First-principles data

## hexagonal Ta5N6 (0001)/rhombohedral InF3 (0001)
r²SCAN+rVV10 results
remark: this method failed a lab check: work of separation
work of separation W_sep: 3.11 J m-2

## rhombohedral MgBi2Te4 [R-3m, #166], hole transport
r²SCAN+SOC results
remark: The undoped crystal's own electrons and holes change the coefficient by 10 μV/K or more up to 10¹⁸ per cm³ at 300 K, up to 10¹⁹ at 600 K and up to 10²⁰ at 900 K, and the second set's often at heavier doping and lower temperature too. Those values, of which some even have their sign reversed, hang on the gap, and on giving electrons and holes the same relaxation time. r2SCAN usually makes a gap too narrow. HSE06 gives these bands a gap of 0.16 eV
thermoelectric power at 900 K and a carrier density of 1e+18 cm⁻³: -61 uV/K
thermoelectric power at 900 K and a carrier density of 1e+20 cm⁻³: 176 uV/K
thermoelectric power at 900 K and a carrier density of 1e+21 cm⁻³: 128 uV/K

## orthorhombic ZrGeF6 [Cmme, #67]
HSE06 results
calculated energy band gap of an isolated layer: 6.05 eV

## hexagonal Ta7InO19 [P-6c2, #188]
r²SCAN results
volume per atom: 12.3 Å^3/atom

## orthorhombic RuMgO4 [Pnc2, #30]
PBEsol+DMFT results
largest long-lived d-shell local moment in the paramagnetic state: 0.571 μ_B
largest unscreened (instantaneous) d-shell local moment: 1.778 μ_B
quasiparticle mass enhancement factor m*/mb: 1.407

## tetragonal SnHg2SiAs4 [I-4, #82]
r²SCAN+rVV10 results
calculated bandgap: 0.00 eV

## monoclinic Ni2Ti3Hf2 [C2/m, #12]
r²SCAN results
44 component of the elastic stiffness tensor in Voigt notation: 64.1 GPa
55 component of the elastic stiffness tensor in Voigt notation: 37.4 GPa
66 component of the elastic stiffness tensor in Voigt notation: 73.8 GPa
15 component of the elastic stiffness tensor in Voigt notation: 2.0 GPa
25 component of the elastic stiffness tensor in Voigt notation: -9.6 GPa
35 component of the elastic stiffness tensor in Voigt notation: 25.3 GPa

## monoclinic HfRhLi4O6 [C2, #5]
r²SCAN results
Nv at 300 K: 2.2e+20 per cm³
VB1–VB2 splitting in the spin channel of the VBM: 0.14 eV
depth of the opposite-spin valence-band top below the VBM: 0.21 eV

## triclinic YPSe4 [P-1, #2]
r²SCAN+SOC results
ratio of electrical conductivity to relaxation time at 900 K without doping: 0.0013 ×10¹⁸ per Ω m s

## orthorhombic V2B3 [Cmcm, #63], dilute Nb dopant
r²SCAN results
niobium heat of solution: -1.12 eV
solution enthalpy ΔH_sol of Nb at the solid solubility limit: 0.37 eV
volume change per Nb solute atom: 4.9 Å³

## tetragonal Sn2ZnMgAs4 [I-4, #82], Li-for-Zn substitution
DD-RSH-CAM results
(0/-1) level relative to the valence band maximum: 0.02 eV
(0/-1) level's depth below the conduction band minimum: 1.09 eV

## tetragonal CuRb5O2Te [P4/mmm, #123]
HISS results
lowest optical phonon frequency at Γ (imaginary shown as negative): 46.26 cm^-1

## orthorhombic Al2Mn3B2(010) surface [Cmmm, #65], same orientation, cut at a different position
r²SCAN results
E_surf: 1.89 J m-2

## K2Pd3S4 [Fddd]
r²SCAN results
static dielectric constant: 11.1

## CaGaSn [P63/mmc]
r²SCAN results
bulk modulus B0: 47 GPa

## rhombohedral Al2Co6ZrY3 [R3m, #160]
r²SCAN results
crystallographic density Dx: 6.880 g/cc
mean nearest-neighbour (NN) spacing: 2.561 Å
length of lattice vector a: 5.253 Å
cell parameter along the c axis: 23.20 Å
mean Zr–neighbor distance (16 nearest neighbors): 3.001 Å
mean Y–neighbor distance (16 nearest neighbors): 3.023 Å

## triclinic C19H16O2 [P-1, #2]
r²SCAN+rVV10 results
bulk/shear modulus ratio: 2.52
longitudinal wave velocity: 3.75 km/s
shear sound velocity: 1.91 km/s
average speed of sound: 2.14 km/s
Debye temperature: 304 K
amorphous limit of the lattice thermal conductivity: 0.96 W/mK

## CrOsO4 [I41md]
r²SCAN+U results
modulus of elasticity in shear: 90 GPa
E: 239 GPa

## orthorhombic In4AuNiSr2 [Amm2, #38]
r²SCAN results
11 component of the elastic stiffness tensor in Voigt notation: 89.7 GPa
12 component of the elastic stiffness tensor in Voigt notation: 50.0 GPa
13 component of the elastic stiffness tensor in Voigt notation: 25.0 GPa
22 component of the elastic stiffness tensor in Voigt notation: 96.9 GPa
23 component of the elastic stiffness tensor in Voigt notation: 39.9 GPa
33 component of the elastic stiffness tensor in Voigt notation: 60.1 GPa

## orthorhombic Zn9Ru2Y3 [Immm, #71]
r²SCAN results
R(450 nm): 52 %
R(550 nm): 61 %
R(633 nm): 65 %
R(650 nm): 65 %

## calcium titanate-type magnesium aluminum oxide, Tm-for-Mg substitution
r²SCAN with HSE06 band edges results
remark: further charges may be stable; 4f levels left out
(+1/0) level relative to the valence band maximum: 6.76 eV
(+1/0) level's depth below the conduction band minimum: 0.36 eV

## orthorhombic Al2YGdO6 [Pmn21, #31]
r²SCAN results
crystallographic density Dx: 6.40 g/cc
ΔE vs. competing phases: 2 meV atom⁻¹
E_coh per atom: 6.84 eV per atom

## hexagonal Fe2CuAgO4 [P-6m2, #187], 300 K
r²SCAN+U results
force from third-order IFCs as % of that from second-order IFCs at classical thermal displacements: 18
percent of heat-carrying phonon scattering due to four-phonon processes: 13
percentage of lattice thermal conductivity from wave-like tunnelling: 1

## monoclinic BePrRbF6 [P21/m, #11]
r²SCAN shifted to the HSE06 gap results
zero-frequency electronic refractive index: 1.46
ion-clamped dielectric constant: 2.13
optical constant n at 589 nm: 1.47
long-wavelength birefringence: 0.012
Δn at 589 nm: 0.012
Vd: 100